First-principles data

tetragonal Li10GeP2S12 (space group P42mc) was studied in MACE-MPA-0 (machine-learned potential), where its unit cell volume equals 990.0 Å³, its number of atoms in the cell equals 50 and its volume per atom equals 19.80 Å³.

Within HSE06+D3, orthorhombic C2H6Cl5SeTa (space group Cmc21) is found to have a unit cell volume of 1084 Å³ and a number of atoms in the cell of 60.

Within DFT (PBEsol), rock salt LaBi is found to have a unit cell volume (Z = 4) of 281.9 Å³ and a volume per atom of 35.24 Å³.

Within r2SCAN+rVV10, monoclinic K3LiAu2P2 (space group C2/m) is found to have a unit cell volume (16 atoms) of 405.0 Å³ and a volume per atom of 25.31 Å³.

Within r2SCAN meta-GGA, Al15Ge16SbO48 (space group P312) is found to have a volume of the unit cell (Z = 1) of 952.8 Å³.

rhombohedral HfNi3 (space group R-3m) was studied in r2SCAN+rVV10, where its cell volume V (hexagonal axes) equals 447.8 Å³ and its number of formula units Z equals 9.

cubic Sr(NO3)2 (space group Pa-3) was studied in rev-vdW-DF2, where its cell volume (36 atoms) equals 469.1 Å³ and its volume per atom equals 13.03 Å³.

orthorhombic ScNiAl4 (space group Cmcm) was studied in r2SCAN meta-GGA, where its unit cell volume equals 384.2 Å³ and its number of formula units Z equals 4.